Calculated properties

With rSCAN, we obtain for CsRb3Cd4O2Se4 (space group P1) a theoretical band gap of 1.8 eV.
Calculations on NiCuNa2F6 (space group #14) with DFT-HSE06 yield a theoretical band gap of 4.3 eV.
Calculations on Zn4Sc3Si2 (space group #189) with DFT-r2SCAN yield a theoretical band gap of 0.0 eV.
Calculations on TiCs2I5Br (space group #107) with r2SCAN+rVV10 yield a theoretical band gap of 1.0 eV.
With DFT-HSE06, we obtain for ytterbium stannate (space group #227) a theoretical band gap of 4.1 eV.
Calculations on Sn3Co2Te3 (space group #148) with DFT-HSE06 yield a theoretical band gap of 1.1 eV.
Calculations on AlThSbO6 (space group P312) with DFT-HSE06 yield a theoretical band gap of 5.7 eV.
Calculations on TlAgO2 (space group R-3m) with DFT-r2SCAN yield a theoretical band gap of 0.0 eV.